compound, space group, system, functional, remark, result
a-Na2Si2O5, -, "substitutional vanadium on the silicon site, site-averaged", HSE06, this method failed its lab check; a learned potential made the glass; HSE06 spreads holes too much in silica; often metastable, (-1/-2) charge transition level above the VBM 5.32 eV; (-1/-2) charge transition level below the CBM -0.11 eV
Pr5GdO8(01-16) surface, "P3m1, No. 156", -, r²SCAN, -, γ_surf 0.92 J/m2
Y3Hf3Rh9Si2, "P-62m, No. 189", -, r²SCAN, -, unscreened Drude plasma energy 3.21 eV; lowest unscreened intraband plasma energy over electric-field directions 1.62 eV; lowest plasmon frequency 12.80 eV; −ε′/ε″ (633 nm) 0.19; opaque-surface solar absorptance α_sol 44 %; light transmittance τv of a 10 nm layer 33 %
Al3P2As, I-4m2, -, GGA-PBEsol, -, "frequency of the lowest Γ-point optical mode (negative values denote imaginary frequencies) 101.8 cm⁻¹; one-third of the trace of the high-frequency dielectric tensor 8.714; κl,avg (300 K) 41.40 W/(m K); κL (⊥ c, 300 K) 46.92 W/(m K); lattice thermal conductivity (κxx + κyy + κzz)/3 at 300 K with one isotope per element 41.40 W/(m K); mean long-wavelength refractive index 2.952"
In2Al4N3P3, "P3m1, No. 156", -, GGA-PBEsol, -, frequency of the lowest Γ-point optical mode (negative values denote imaginary frequencies) 50.21 cm⁻¹
SrMo6Te6, P-6, -, r2SCAN+rVV10, -, elastic shear modulus 27 GPa; Young's modulus E 68 GPa
CuSbS3, R-3, "Sb on S's site, in the growth that favours it most", r2SCAN+rVV10 with HSE06 band edges, further charges may be stable, "formation energy (charge +3, Fermi level at VBM) 0.98 eV; formation energy (charge +2, Fermi level at VBM) 1.24 eV; formation energy (charge +1, Fermi level at VBM) 1.65 eV; formation energy (charge 0, Fermi level at VBM) 2.42 eV"
V2MoGe2, "P4/mbm, No. 127", -, r²SCAN, -, average DOS within approximately ±0.2 eV of the Fermi level 0.808 states/eV per atom; modulus of rigidity (Hill average) 95.70 GPa; E_VRH 246.2 GPa; C11 322.4 GPa; C12 179.8 GPa; C13 123.0 GPa
Hf3Al2(100) surface, "P42/mnm, No. 136", 3.7 Å slab, r²SCAN, -, γ_surf 2.16 J/m2
Mg2V2O7, P-1, -, HSE06, -, calculated bandgap energy 4.31 eV
BaSc2Ge3O10, P21/m, -, r²SCAN, -, maximum polar-mode LO frequency ωLO 892 cm⁻¹
ZrMoP, "P-62m, No. 189", -, r²SCAN, -, pressure derivative of the highest mode frequency 3.5 cm-1/GPa; mode Grüneisen parameter of the highest-frequency phonon 1.85; lowest Grüneisen parameter among modes from 50 cm-1 upward 1.33; bulk modulus of elasticity 206 GPa